Computed values

r2SCAN+rVV10 predicts that CuNbTe2 [P21/m] has a cell volume of 178.2 Å³ and a number of formula units Z of 2. rigid-ion Morse (force field) predicts that ilmenite-type cobalt titanate has a conventional cell volume (hexagonal axes, Z = 6) of 318.0 Å³ and a volume per atom of 10.60 Å³. r2SCAN predicts that Mn4OsSi [P2/m] has a unit cell volume of 79.66 Å³ and a number of formula units Z of 1. r2SCAN+rVV10 gives KPt2As2 [I4/mmm] a volume of the conventional unit cell of 222.8 Å³ and a number of formula units Z of 2. PET-MAD-S 1.6 (machine-learned potential) gives Hf2AsP [P6_3/mmc] a unit cell volume of 149.2 Å³ and a number of formula units Z of 2. PBE predicts that ε-TiH2 [I4/mmm] has a unit cell volume of 43.13 Å³, a number of formula units Z of 2 and a volume per atom of 7.188 Å³. MACE-MPA-0 (machine-learned potential) gives In3IrO6 [R-3] a unit cell volume (hexagonal axes) of 781.6 Å³ and a number of atoms in the cell of 60. PBE gives TlGaBi2 [P4/mmm] a cell volume of 118.9 Å³ and a number of atoms in the cell of 4. SevenNet-l3i5 (machine-learned potential) predicts that ZnAg2Ge [Fm-3m] has a unit cell volume of 284.1 Å³, a number of atoms in the cell of 16 and a volume per atom of 17.76 Å³. PET-OMAD-S (machine-learned potential) predicts that Mg3AuAg2 [P4/mmm] has a cell volume (6 atoms) of 105.1 Å³. PBEsol gives Sr2InTaO6 [I4/m] a unit-cell volume (Z = 2) of 267.2 Å³. HSEsol gives thallium tantalum selenide (Tl3TaSe4) [I-43m] a unit cell volume of 481.3 Å³, a number of formula units Z of 2 and a volume per atom of 30.08 Å³. PBEsol gives CsCd4Bi3 [P4/mmm] a cell volume of 258.6 Å³, a number of formula units Z of 1 and a volume per atom of 32.33 Å³. r2SCAN predicts that ScTiN [P-6m2] has a cell volume of 83.47 Å³, a number of formula units Z of 2 and a volume per atom of 13.91 Å³. r2SCAN predicts that GdSiO [R-3m] has a volume of the unit cell (hexagonal axes) of 320.8 Å³ and a number of formula units Z of 6. r2SCAN+U+rVV10 predicts that Mn2GeI6 [P-31m] has a volume of the conventional unit cell (Z = 1) of 310.8 Å³. PET-OMat-S (machine-learned potential) gives TaTiMoAl8Ni [P3m1] a cell volume of 181.7 Å³, a number of atoms in the cell of 12 and a volume per atom of 15.14 Å³. HSE06 gives SrCa4O5 [Immm] a volume of the unit cell of 289.6 Å³, a number of atoms in the cell of 20 and a volume per atom of 14.48 Å³. r2SCAN gives Y2NiGe6 [Cmmm] a unit cell volume of 346.1 Å³ and a number of formula units Z of 2. r2SCAN gives SnGe2Se6 [I-42d] a volume of the unit cell of 1072 Å³ and a number of atoms in the cell of 36. r2SCAN gives Y4CoSi2 [I4/mmm] a unit cell volume (Z = 2) of 328.7 Å³. r2SCAN+rVV10 predicts that NbPo2 [C2/m] has a unit-cell volume (Z = 18) of 1572 Å³. r2SCAN+rVV10 gives Zn6WO8 [Fm-3m] a unit-cell volume of 642.5 Å³ and a number of formula units Z of 4. r2SCAN-L gives Pb5Se4Te [R3m] a unit cell volume (hexagonal axes) of 1004 Å³ and a number of formula units Z of 3. r2SCAN+rVV10 predicts that GaAlTeO6 [P4_2nm] has a cell volume V of 178.4 Å³, a number of atoms in the cell of 18 and a volume per atom of 9.910 Å³. HSE06 predicts that Sn2GeSi5 [Pmm2] has a volume of the conventional unit cell of 189.4 Å³, a number of formula units Z of 1 and a volume per atom of 23.68 Å³. r2SCAN gives BaPdCdGa [R3m] a unit cell volume (hexagonal axes, 12 atoms) of 318.2 Å³. PBE predicts that hexagonal lanthanum oxide has a cell volume (Z = 1) of 83.01 Å³. PBE predicts that full-Heusler Cu2MnIn has a unit-cell volume of 239.0 Å³, a number of formula units Z of 4 and a volume per atom of 14.94 Å³. r2SCAN+rVV10 gives iron(II) sulfide (FeS) [Cmc2_1] a unit cell volume (24 atoms) of 355.2 Å³. HSE06 gives HfB4O8 [Pnma] a cell volume V of 425.9 Å³ and a number of formula units Z of 4. r2SCAN+rVV10 gives Cs3SeI [Pnma] a unit cell volume of 1112 Å³ and a number of formula units Z of 4.